First-principles data

* As5Te7I (20-1) surface [#8], outermost layer Te, subsurface Te and As, from the bulk band edges: HSE surface ionisation energy 4.77 eV
* VCsI3 (10-10) surface [#194], d_slab = 20.7 Å: HSE (remark: not the ground state) surface ionisation energy 5.09 eV
* VZnO3 (001) surface [#2], d_slab = 19.9 Å: r²SCAN surface ionisation energy 5.29 eV
* ordered Zr0.5Ti0.5O2 (010) surface [#13]: r²SCAN surface ionisation energy 8.28 eV